Calculated properties

We ran PET-OMat-S (machine-learned potential) on Cr<sub>5</sub>Al [#123] and found that its volume of the unit cell is 74.96 Å³ and its number of formula units Z is 1.

When B2 NiAl [Pm-3m] is calculated with EAM (force field), the volume of the conventional unit cell (2 atoms) is 26.65 Å³.

We ran DFT-LDA on W<sub>2</sub>IrPt [#47] and found that its unit cell volume is 58.57 Å³ and its number of atoms in the cell is 4.

When SnSeTe [#164] is calculated with DFT-LDA, the unit cell volume is 156.9 Å³ and the number of atoms in the cell is 6.

When LiCuInI<sub>3</sub> [#63] is calculated with vdW-DF3-opt2, the unit cell volume (24 atoms) is 714.0 Å³ and the volume per atom is 29.75 Å³.

When BiZn<sub>15</sub>V<sub>16</sub>O<sub>48</sub> [#1] is calculated with r2SCAN+U, the cell volume (Z = 1) is 874.4 Å³.

When Nowotny–Juza LiCdP is calculated with r2SCAN+rVV10, the conventional cell volume is 224.3 Å³, the number of atoms in the cell is 12 and the volume per atom is 18.69 Å³.

We ran rev-vdW-DF2 on gamma-copper(I) bromide [#216] and found that its unit cell volume (8 atoms) is 182.9 Å³.